{"formula": "CaScMg2", "sg": "P4/mmm, no. 123", "xc": "r2SCAN", "magnitude of the Sc quadrupole coupling constant [MHz]": 10.9, "highest NQR transition frequency for Sc [MHz]": 2.34, "EFG Vzz (Mg) [×10²¹ V/m²]": 0.03}
{"formula": "NdCrMnB6", "sg": "Imm2, no. 44", "xc": "r2SCAN", "remark": "4f moments left out", "magnetization M [μB/atom]": 0.00}